Calculated properties

Compound	Symmetry	Case	Theory	Result
BaSr2GaO4F	I4/mcm	(112) surface, ending in half a plane of Ga2F2 over O	r2SCAN	outward displacement of the outermost F atoms relative to the slab centre -0.16 Å; outward displacement of the outermost Ga atoms relative to the slab centre -0.40 Å
(100)-oriented LaYb3S6 surface	P21/m	top layer S, then YbS	r2SCAN+rVV10	outward displacement of the outermost S atoms relative to the slab centre 0.10 Å